First-principles data

1. trigonal Ga2InAu2 (#164): r²SCAN+rVV10 cell volume per atom 20.2 Å³/atom
2. rhombohedral V2Ta2RaO11 (#166): r2SCAN distance to the convex hull 0.0 meV atom⁻¹, cohesive energy 6.60 eV per atom, ρ 5.57 g/cc, E_form (SOC) -2.976 eV per atom